Computed values

r2SCAN+U gives a neutral Ca vacancy in Na2CaUF8 (I-4m2) (Ca-rich) a net magnetic moment change Δμ of -2 μB.
r2SCAN+U gives a neutral O vacancy in monoclinic In2V2O7 (No. 8) (4b site (0.23, 0.33, 0.21), under O-rich conditions) a net magnetic moment change Δμ of 0.0 μB.
r2SCAN+U predicts that a neutral Fe vacancy in distorted infinite-layer CaFeO2 (iron-rich environment) has a net magnetic moment change Δμ of 2 μB.
r2SCAN+U gives a neutral Cr vacancy in orthorhombic cobalt chromate (No. 63) (chromium-rich environment) a net magnetic moment change Δμ of 2 μB.
r2SCAN+U gives a neutral Ca vacancy in CaNi2O4 (P2/c) (site 2e at 0 0.14 0.25, Ca-rich) a net magnetic moment change Δμ of -2 μB.
r2SCAN+U gives a neutral O vacancy in orthorhombic GdVO3 (Wyckoff 8d, x = 0.19, y = 0.55, z = 0.7, oxygen-rich growth) a net magnetic moment change Δμ of -2 μB.